Calculated properties

Compound & Space group & System & Theory & Remark & Result \\
\hline
P6422 TaSi2(0001) on P-3m1 PtS2(0001) & - & - & r2SCAN+rVV10 & this method failed a lab check: work of separation & W_sep 1.26 J/m2 \\
EuIBr & #62 & - & r2SCAN+rVV10 & - & 44 component of the elastic stiffness tensor in Voigt notation 22.5 GPa; 55 component of the elastic stiffness tensor in Voigt notation 15.7 GPa; 66 component of the elastic stiffness tensor in Voigt notation 23.7 GPa \\
Na2TiPoO6 & #146 & - & r2SCAN meta-GGA & - & principal EFG component Vzz at the Ti site 1.94 ×10²¹ V/m²; EFG asymmetry (Ti) 0.00; absolute value of the nuclear quadrupole coupling constant of titanium 11.6 MHz; highest pure quadrupole resonance frequency of titanium 2.49 MHz; principal EFG component Vzz at the Po site 7.02 ×10²¹ V/m²; EFG asymmetry (Po) 0.00 \\
MgGa2TeO6 & #15 & - & r2SCAN meta-GGA & - & E_hull 57 meV/atom; cohesive energy 4.62 eV/atom; density 5.37 g/cm^3; ΔEf with SOC -1.945 eV/atom \\
Sr2RuRhSi2 & #115 & - & r2SCAN meta-GGA & - & magnetic moment per atom 0.10 Bohr magnetons per atom \\
BaAg2Cl6 & #71 & - & r2SCAN+rVV10 & - & Ag 4d orbital occupancy per atom 9.5; occupied Ag 4d band center relative to the Fermi level -3.38 eV; Ba 5p orbital occupancy per atom 6.0; occupied Ba 5p band center relative to the Fermi level -11.36 eV; Cl 3p orbital occupancy per atom 5.6; occupied Cl 3p band center relative to the Fermi level -2.34 eV \\
AgVP2Se6 & P1 & - & r2SCAN+rVV10 & - & 45 component of the elastic stiffness tensor in Voigt notation -0.7 GPa; 46 component of the elastic stiffness tensor in Voigt notation 0.8 GPa; 56 component of the elastic stiffness tensor in Voigt notation 0.1 GPa \\
zinc molybdate & #14 & -1.5% biaxial strain in the (001) plane & PET-OMAD-S (machine-learned potential) & - & strain-induced change in total energy 0.594 meV/atom; average in-plane stress (σxx + σyy)/2 (tensile > 0) -0.244 GPa \\
Y3Rh4Zn4 & Immm & - & r2SCAN meta-GGA & - & Y 4d projected DOS at the Fermi level (states/eV per Y atom) 0.47; Rh 4d projected DOS at the Fermi level (states/eV per Rh atom) 0.36; Zn 3d projected DOS at the Fermi level (states/eV per Zn atom) 0.010 \\
MnFeIr6 & #123 & - & r2SCAN meta-GGA & - & calculated electronic band gap Eg with SOC included 0.00 eV \\
CaAg2O4 & #88 & - & r2SCAN + SOC & - & r2SCAN+SOC band gap 1.33 eV \\
Zr6OS & #148 & - & r2SCAN meta-GGA & - & Drude plasma frequency 2.19 eV; Fermi velocity vF (rms) 2.89 ×10⁵ m/s; ρλ 31.2 ×10⁻¹⁶ Ω m²; lowest plasma frequency ωp 2.10 eV; maximum plasma frequency 2.36 eV; resistivity scaling figure of merit ρλ for the best axis 24.8 ×10⁻¹⁶ Ω m² \\
ZnTaO3F & #2 & fluorine vacancy (VF) & r2SCAN with HSE06 band edges & further charges may be stable & zero-phonon line energy E_ZPL for capture of a hole by the defect with charge -1 4.19 eV; relaxation energy E_rel (hole capture, initial charge -1) 1.39 eV; ⟨ħω⟩ (h⁺ capture, initial q = -1) 46 meV; lower bound on the Huang–Rhys factor S for hole capture in charge state -1 30.5; classical activation barrier to radiationless hole capture at a centre of charge -1 1.40 eV; luminescence band maximum for radiative capture of a hole by the defect with charge -1 2.79 eV \\
PbUSn2S6 & #146 & Sn-119 Mossbauer data & r2SCAN+rVV10 & - & mean IS (vs. CaSnO3 or SnO2) 3.65 mm/s \\
Ag2MgAlTe4 & #82 & - & r2SCAN+rVV10 & - & reflectivity (450 nm) 23 %; reflectivity (550 nm) 16 %; reflectivity (633 nm) 15 %; reflectivity (650 nm) 14 % \\
RuIrSiP & #14 & (100) facet & r2SCAN meta-GGA & on (100), O next to Ru, H to P & energy barrier for dissociating gaseous H2O on the surface (r²SCAN) 0.58 eV; r2SCAN activation energy for dissociation of adsorbed H2O 0.85 eV; energy of the H2O dissociation transition state with the r2SCAN functional 0.58 eV \\